[HSE06 hybrid DFT] monoclinic Ca₂NiVO₆ in P2₁/m: maximum absolute local magnetic moment on Ni (atomic-sphere integration) = 1.05 Bohr magnetons, maximum absolute local magnetic moment on O (atomic-sphere integration) = 0.19 Bohr magnetons
[HSE06 hybrid DFT] orthorhombic ordered Si₄Sn₂.₅Ge₀.₅C in Amm2: computed energy gap = 0.00 eV
[r2SCAN meta-GGA] orthorhombic potassium copper phosphate in Cmce: rms displacement of K along the a axis at 298 K = 0.160 Å, u_rms(K) along b at 298 K = 0.135 Å, root-mean-square displacement of potassium along the c axis at 298 K = 0.117 Å, rms displacement of Cu along the a axis at 298 K = 0.090 Å, u_rms(Cu) along b at 298 K = 0.105 Å, root-mean-square displacement of copper along the c axis at 298 K = 0.101 Å
[r2SCAN meta-GGA] Fe2Ni8Ge in C2/m, (100) surface: surface formation energy = 2.13 J/m^2
[DFT (PBEsol)] Fr2RbBiF6 in Fm-3m: ε∞ (isotropic average) = 2.502, orientationally averaged refractive index in the long-wavelength limit = 1.582, Δn (ne − no) = 0.000
[HSE06 hybrid DFT] trigonal LiRaFeF₆ in P312: maximum absolute local magnetic moment on Fe (atomic-sphere integration) = 4.12 Bohr magnetons
[r²SCAN with HSE06 band edges] Sr3GaN3 in P63/m, interstitial N, in the growth that favours it most: defect formation energy ΔHD,q (q = 0, EF = EV) = 2.29 eV, defect formation energy ΔHD,q (q = -1, EF = EV) = 3.97 eV, defect formation energy ΔHD,q (q = -2, EF = EV) = 6.11 eV
[DFT (PBEsol)] trigonal Co₂Al₂Si in P3̄m1, -1% uniaxial strain along [0001]: lowest Γ-point phonon frequency excluding acoustic modes (imaginary reported as negative) = 232.1 cm^-1